Simulation summary

Q: What does r²SCAN+D3(BJ) give for trigonal ZnPbBe2Te4 (space group P3m1)?
A: The harmonic average of the effective mass of holes over crystal directions is 0.395 m0.

Task: estimate the r²SCAN result for cubic Al3Co4Ge (space group Im-3m).
Answer: cell volume per atom 11.5 A^3/atom

Q: What does r²SCAN+U give for rhombohedral SnNiLa2O6 (space group R-3)?
A: The E_hull is 20 meV atom⁻¹, the crystal density is 7.12 g/cm^3 and the formation energy per atom including spin-orbit coupling is -2.767 eV atom⁻¹.

Task: estimate the r²SCAN result for orthorhombic TaSr5N4F2 (space group Amm2).
Answer: principal component of the electric field gradient at the tantalum site 1.05 ×10²¹ V/m², asymmetry parameter of the electric field gradient at Ta 0.60, modulus of the tantalum nuclear quadrupole coupling e²Qq/h 80.3 MHz, frequency of the uppermost Ta NQR line 16.6 MHz, principal component of the electric field gradient at the fluorine site -1.62 ×10²¹ V/m² and asymmetry parameter of the electric field gradient at F 0.38

Q: What does r²SCAN give for Ca(BH4)2 (space group P42/m)?
A: The largest component of the Pockels tensor is 0.00 pm/V, the maximum n³r is 0.00 pm/V and the highest n³r normalized by the relative permittivity in the field direction is 0.00 pm/V.

Task: estimate the r²SCAN result for monoclinic BiLiTe2O8 (space group C2/c).
Answer: total magnetic moment per atom 0.00 Bohr magnetons per atom

Task: estimate the r²SCAN+rVV10 with HSE06 band edges result for Mg on Ga's site in chalcopyrite CuGaTe2 (space group I-42d).
Answer: (0/-) CTL above the VBM 0.03 eV

Task: estimate the DD-RSH-CAM result for a fluorine vacancy (V(F)) in orthorhombic BaF2 (Wyckoff site 4c, atomic coordinates 0.47, 0.25, 0.83).
Answer: (+/0) CTL above the VBM 9.32 eV, (+/0) CTL below the CBM 3.22 eV, (0/-) CTL above the VBM 10.65 eV and (0/-) CTL below the CBM 1.89 eV

Q: What does r²SCAN give for DyAsSe (space group Pnma) (at 300 K)?
A: The frequency ω at which the normalized cumulative κ_L of 100 nm grains reaches 50% is 87 cm⁻¹ and the frequency ω at which the normalized cumulative κ_L of 100 nm grains reaches 90% is 153 cm⁻¹.

Q: What does r²SCAN+rVV10 give for C4H5ON2Br (space group P-1)?
A: The dE_g/dP is -198 meV/GPa, the theoretical hydrostatic deformation potential of the gap (dE_g/dlnV) is 2.31 eV, the theoretical direct band gap deformation potential ∂E_g,dir/∂ln V is 2.31 eV and the bulk modulus is 11.6 GPa.

Task: estimate the r²SCAN result for NbRhSn (space group F-43m).
Answer: electronic part of the relative permittivity (ε_el) 21.8, ionic contribution to the dielectric constant 9.69, refractive index 4.67, birefringence magnitude 0.000, R (below E_g) 0.419 and electronic part of the polarisability (α_el) 12.2 Å³ per formula unit

Task: estimate the DFT-LDA result for orthorhombic SnGe2Se2Te (space group Cmc2_1).
Answer: harmonic average of the effective mass of holes over crystal directions 0.131 m0

Q: What does r²SCAN give for α-PrB3O6 (at a temperature of 300 K)?
A: The median MFP of heat-carrying phonons is 18 nm, the median speed of heat-carrying phonons is 3.5 km/s and the median lifetime of the phonons responsible for heat conduction is 5.1 ps.

Task: estimate the r²SCAN+rVV10 result for BaCdSb2 (space group I4/mmm).
Answer: electronic DOS at the Fermi energy 0.15 per eV per atom

Task: estimate the r²SCAN + SOC result for mobile electrons in double perovskite NbScCa2O6.
Answer: absolute Seebeck coefficient S(T = 600 K) at doping level N = 1e+18 cm⁻³ -716 μV/K, absolute Seebeck coefficient S(T = 600 K) at doping level N = 1e+19 cm⁻³ -519 μV/K, absolute Seebeck coefficient S(T = 600 K) at doping level N = 1e+20 cm⁻³ -330 μV/K and absolute Seebeck coefficient S(T = 600 K) at doping level N = 1e+21 cm⁻³ -163 μV/K

Task: estimate the r²SCAN with HSE06 band edges result for Ni on Ti's site in tetragonal SrTiO3 (space group I4/mcm) (in the growth that favours it most) (remark: further charges may be stable; By its imaginary polar vibration the perfect crystal would distort at 0 K, and these numbers are for the undistorted form).
Answer: formation energy at the VBM for charge state 0 0.69 eV, formation energy at the VBM for charge state -1 2.18 eV and formation energy at the VBM for charge state -2 3.56 eV